formula, symmetry, method, result
LaCd2, "P6/mmm, no. 191", r²SCAN, volume of the unit cell (3 atoms) 80.73 Å³
SiS2 (silicon disulfide), "P42/nmc, no. 137", HSE06+D3(BJ), unit cell volume (6 atoms) 120.1 Å³
Ca2Au2STeF2, "P4mm, no. 99", vdW-DF3-opt1, cell volume (8 atoms) 147.0 Å³; volume per atom 18.38 Å³
W3VC4, Amm2, r2SCAN+SOC, unit cell volume 162.0 Å³; number of formula units Z 2; volume per atom 10.12 Å³
IrSiP, "Pmn21, no. 31", GGA-PBEsol, volume of the conventional unit cell 89.78 Å³; number of formula units Z 2
Ca2Ni3Ge2, "Pmma, no. 51", GGA-PBE, volume of the conventional unit cell 253.7 Å³; number of atoms in the cell 14
Sc3V11C12, "Cm, no. 8", r²SCAN, unit cell volume 578.2 Å³; number of formula units Z 2
C2H4N2NiS4, "P21/c, no. 14", rVV10, unit cell volume 755.1 Å³; number of formula units Z 4
BaRhZn3, "Imma, no. 74", r2SCAN+rVV10, unit-cell volume 438.8 Å³; number of atoms in the cell 20; volume per atom 21.94 Å³
Hf4SnPN2, P-6m2, GGA-PBEsol, volume of the conventional unit cell 122.5 Å³; number of formula units Z 1
2H-tantalum ditelluride, "P63/mmc, no. 194", rVV10, unit cell volume (6 atoms) 167.4 Å³
fcc lanthanum, "Fm-3m, no. 225", PET-MAD-S 1.6 (machine-learned potential), volume of the conventional unit cell 144.9 Å³; number of atoms in the cell 4
ScZr3, "P63/mmc, no. 194", r²SCAN, unit-cell volume (8 atoms) 188.5 Å³
NaLiSb2F12, "R-3m, no. 166", GGA-PBEsol, unit cell volume (hexagonal axes) 801.5 Å³; number of formula units Z 3
Cs2K2NiO4, "Cm, no. 8", PET-OMat-S (machine-learned potential), cell volume V (Z = 2) 412.2 Å³
CrRu3, Pm-3m, r²SCAN, unit cell volume 52.40 Å³; number of atoms in the cell 4
In27AsP26, "F-43m, no. 216", r2SCAN+rVV10, unit-cell volume (216 atoms) 5525 Å³
In2Ga2AlAs5, R3m, HSE, volume of the unit cell (hexagonal axes) 753.4 Å³; number of formula units Z 3
MgHg2ZnTe4, R3m, HSE, volume of the conventional unit cell (hexagonal axes) 800.5 Å³; number of atoms in the cell 24
KBeP3O9, P212121, r2SCAN+rVV10, cell volume V 755.4 Å³; number of atoms in the cell 56; volume per atom 13.49 Å³
GeAs2S2Te2, "I-4m2, no. 119", GGA-PBEsol, cell volume 317.7 Å³; number of formula units Z 2; volume per atom 22.69 Å³
Ti2GeO6, "C2, no. 5", GGA-PBE, conventional cell volume (18 atoms) 324.7 Å³
AgGeSb2, "Pm, no. 6", r2SCAN+rVV10, volume of the conventional unit cell (Z = 20) 2049 Å³
SnWO5, "I4mm, no. 107", GGA-PBEsol, conventional cell volume 260.3 Å³; number of formula units Z 2
ordered Zr0.5Ti0.5Si, "Pmn21, no. 31", GGA-PBE, unit-cell volume 130.9 Å³; number of atoms in the cell 8
PtSn3S5Se3, "Pm, no. 6", PBE+D3(BJ), volume of the unit cell 267.5 Å³; number of formula units Z 1
2H-WSe2, P63/mmc, GFN1-xTB (tight binding), conventional cell volume (6 atoms) 113.1 Å³; volume per atom 18.85 Å³
IrCu3, "Pmm2, no. 25", GGA-PBEsol, cell volume 48.66 Å³; number of formula units Z 1
TiN (titanium nitride), "P63/mmc, no. 194", PET-OMAD-S (machine-learned potential), unit cell volume (4 atoms) 38.26 Å³
EuO(OH), R-3m, r²SCAN, conventional cell volume (hexagonal axes) 297.1 Å³; number of atoms in the cell 24
C15 YIr2, -, LAK, unit cell volume (24 atoms) 440.4 Å³
Rb4NaH5, R-3m, r2SCAN-L, "volume of the conventional unit cell (hexagonal axes, 30 atoms) 702.8 Å³"